First-principles data

DFT (PBEsol) predicts that magnesium niobium oxide (MgNb₂O₆) in P2₁/c has a unit cell volume of 405.7 Å³, a number of atoms in the cell of 36 and a volume per atom of 11.27 Å³. DFT (r2SCAN) predicts that MgHgSi2As4 in I-4 has a unit cell volume of 379.0 Å³ and a number of formula units Z of 2. PET-OMAD-S (machine-learned potential) gives Sn₂GeSe₃ in P3m1 a unit cell volume (6 atoms) of 147.9 Å³ and a volume per atom of 24.65 Å³. DFT (PBEsol) predicts that cubic Cs₃AlF₆ has a unit cell volume of 783.5 Å³, a number of formula units Z of 4 and a volume per atom of 19.59 Å³. EAM (force field) gives FeCoPd2 in P3m1 a unit cell volume (Z = 1) of 52.90 Å³ and a volume per atom of 13.23 Å³. r2SCAN+rVV10 gives CsPrMgS3 in Cmcm a unit cell volume (24 atoms) of 718.3 Å³. r2SCAN+rVV10 predicts that intermetallic Y₃RuNi₂ in P4/mmm has a unit cell volume of 114.2 Å³, a number of formula units Z of 1 and a volume per atom of 19.03 Å³. DFT (PBEsol) gives La₂HfRuAs₂O₂ in P4̄m2 a unit cell volume (Z = 1) of 150.0 Å³. DFT (PBEsol) predicts that half-Heusler YNiBi in F-43m has a unit cell volume of 261.5 Å³ and a number of atoms in the cell of 12. DFT (PBEsol) gives Mg₃SeS₂ in Pm a unit cell volume (12 atoms) of 284.2 Å³ and a volume per atom of 23.69 Å³. DFT (PBEsol) predicts that intermetallic Ba₃Al₂Sn₂ in Immm has a unit cell volume of 484.6 Å³, a number of atoms in the cell of 14 and a volume per atom of 34.61 Å³. hybrid DFT (HSE06) gives cobalt boride (CoB) in Pnma a unit cell volume (Z = 4) of 59.33 Å³. DFT (r2SCAN) predicts that intermetallic SrAgNiZn in R3m has a unit cell volume (hexagonal axes) of 264.3 Å³ and a number of formula units Z of 3. r2SCAN+U predicts that mariinskite (BeCr₂O₄) has a unit cell volume of 253.7 Å³, a number of atoms in the cell of 28 and a volume per atom of 9.060 Å³. DFT (LDA) gives Ba2TeH2 in I4/mmm a unit cell volume of 247.9 Å³ and a number of atoms in the cell of 10. rVV10 predicts that intermetallic MgLaPt in P4/nmm has a unit cell volume (6 atoms) of 146.4 Å³.